Simulation summary

Task: estimate the r2SCAN result for Hf2Nb2Ga (I4/mmm).
Answer: resistivity times mean free path, ρλ (along c) 19.06 10⁻¹⁶ Ω m²

Task: estimate the SevenNet-0 (machine-learned potential) result for a neutral Bi-site vacancy in Ti5InBi2 (C2/c, no. 15) (32-atom cell, μi = μi(pure element)).
Answer: defect formation energy 1.28 eV

Task: estimate the r2SCAN result for Sc3Sn4 (Cmcm, no. 63).
Answer: colour CIELAB (L*) 76, colour CIELAB (a*) 0.00, colour CIELAB (b*) -1 and colour CIELAB (C*) 1

Q: What does PBEsol give for Ta3Cu (Cmmm, no. 65) (P = 8 GPa)?
A: The density of states within about 0.2 eV of the Fermi level is 0.775 states/eV per atom and the mean Fermi velocity is 4.443 10⁵ m/s.

Task: estimate the r2SCAN result for SrNiZnGe2 (I-4m2, no. 119).
Answer: colour CIELAB (L*) 73, colour CIELAB (a*) -5, colour CIELAB (b*) -7 and colour CIELAB (C*) 9

Task: estimate the r2SCAN+rVV10 result for Cu2GaAlTe4 (I-42m, no. 121) (temp. 600 K).
Answer: lattice thermal conductivity (a) 5.8 W/(m K), lattice thermal conductivity (b) 5.8 W/(m K) and lattice thermal conductivity (c) 4.7 W/(m K)

Q: What does r2SCAN+rVV10 give for CsRb3Se2 (Pmc21, no. 26) (temp. 300 K)?
A: The median free path (heat carriers) is 4.9 nm, the median speed (heat carriers) is 1.2 km/s and the median lifetime (heat carriers) is 4.0 ps.

Task: estimate the r2SCAN result for CoAl3 (C2/m, no. 12).
Answer: colour CIELAB (L*) 76, colour CIELAB (a*) 1, colour CIELAB (b*) -2 and colour CIELAB (C*) 3

Q: What does PBEsol give for Zr3MoRu2Si3 (Amm2) (-0.5% uniaxial strain along [001])?
A: The calculated band gap is 0.00 eV.

Q: What does r2SCAN+rVV10 give for TlYHgS3 (Cmcm, no. 63)?
A: The energy of formation is -1.18 eV/atom.

Task: estimate the r2SCAN result for HfNiZn (P-62m).
Answer: reflectance (450 nm) 58 %, reflectance (550 nm) 57 %, reflectance (633 nm) 53 % and reflectance (650 nm) 51 %

Q: What does r2SCAN give for WTe3O12 (P-1, no. 2)?
A: The nearest neighbours (W–O) is 1.89 Å and the nearest neighbours (Te–O) is 1.90 Å.

Task: estimate the r2SCAN result for HfPtAl (P-62c).
Answer: states at the Fermi level per eV per atom of its element (Hf 5d) 0.90, states at the Fermi level per eV per atom of its element (Pt 5d) 0.22 and states at the Fermi level per eV per atom of its element (Al 3p) 0.33

Q: What does PBEsol give for rhombohedral KNbO3 (R3m, no. 160) (+1.5% [1-100] uniaxial strain)?
A: The energy relative to the unstrained cell is 1.156 meV/atom and the uniaxial stress, positive in tension is 1.886 GPa.

Q: What does r2SCAN+rVV10 give for a-Al0.41La0.3Y0.21Hf0.08O1.54 (remark: a learned potential made the glass)?
A: The electronic dielectric constant is 3.62 and the static dielectric constant is 18.1.

Q: What does r2SCAN give for the (011) surface plane of Tb2Ni2Zn (Immm, no. 71) (spin polarization neglected)?
A: The surface energy is 1.29 J/m2.

Q: What does PBEsol give for KHfS2 (R-3m) (remark: without LO-TO splitting)?
A: The top optical phonon is 334 cm-1.

Q: What does r2SCAN give for La3Pt2Au4 (C2/m)?
A: The mean interband ε2 from 800 to 2500 nm is 30.

Q: What does r2SCAN give for HfVInC (P63mc, no. 186)?
A: The field gradient Vzz (C) is 0.04 ×10²¹ V/m².

Task: estimate the PBEsol+DMFT result for Fe2Rh5AuAl4 (I4/mmm, no. 139).
Answer: largest lasting moment of a d shell in the paramagnet 2.843 μB and largest instantaneous moment of a d shell 2.996 μB

Q: What does r2SCAN give for Ta2Pd9Al (P4/mmm, no. 123)?
A: The colour CIELAB (L*) is 83, the colour CIELAB (a*) is -2, the colour CIELAB (b*) is 1 and the colour CIELAB (C*) is 3.

Q: What does r2SCAN give for SrMgAu2Al (I-4m2)?
A: The mean Bader charge (Sr) is 1.43 e, the mean Bader charge (Mg) is 1.53 e, the mean Bader charge (Au) is -2.13 e and the mean Bader charge (Al) is 1.30 e.

Task: estimate the PBEsol result for AlInGa2PSb3 (P1, no. 1) (P1-type order, 83% pairs of dissimilar atoms).
Answer: energy relative to the Pm order -3.882 meV/atom

Q: What does r2SCAN give for Zr3TiAu4 (P4mm, no. 99)?
A: The plasma frequency is 3.85 eV, the rms Fermi velocity is 4.53 ×10⁵ m/s, the resistivity times mean free path is 16.2 ×10⁻¹⁶ Ω m², the lowest plasma frequency is 3.25 eV, the highest plasma frequency is 4.11 eV and the resistivity times mean free path along best axis is 14.4 ×10⁻¹⁶ Ω m².

Task: estimate the r2SCAN result for Sc3RhIn2 (Cmmm, no. 65).
Answer: mean interband ε2 from 800 to 2500 nm 35

Q: What does r2SCAN+rVV10 give for NaCePdSe3 (P21/m)?
A: The mean Bader charge (Na) is 0.87 e, the mean Bader charge (Ce) is 1.81 e, the mean Bader charge (Pd) is -0.01 e and the mean Bader charge (Se) is -0.89 e.

Task: estimate the r2SCAN+rVV10 shifted to the HSE06 gap result for GaZrBr5 (C2/c).
Answer: refractive index at 589 nm (nearly perpendicular to the bc plane) 2.12, refractive index at 589 nm (at 4° from c) 2.24 and refractive index at 589 nm (along b) 2.31

Task: estimate the r2SCAN+rVV10 result for CrS2 (R3m, no. 160) (temp. 300 K).
Answer: median free path (heat carriers) 88 nm, median speed (heat carriers) 3.7 km/s and median lifetime (heat carriers) 18 ps

Q: What does r2SCAN+rVV10 give for C10H7F3N2O2 (P21, no. 4)?
A: The electrons per atom (filled shells, N 2p) is 2.7, the band centre from the valence band top (filled shells, N 2p) is -4.65 eV, the electrons per atom (filled shells, F 2p) is 5.3 and the band centre from the valence band top (filled shells, F 2p) is -5.85 eV.

Q: What does r2SCAN+rVV10 with HSE06 band edges give for S on Ge's site in beta-GeS2 (P21/c) (site 4e at 0.34 0.5 0.7, in the growth that favours it most) (remark: further charges may be stable)?
A: The formation energy with Fermi level in mid gap is 2.06 eV.

Q: What does PET-MAD-S 1.6 (machine-learned potential) give for PbAg2Se2 (P-3m1)?
A: The lowest optical phonon at the zone centre (negative if imaginary) is 47.38 cm⁻¹.

Task: estimate the r2SCAN+rVV10 result for the (110) surface plane of MgGa2PbAs4 (I-42m, no. 121).
Answer: surface energy 0.73 J/m2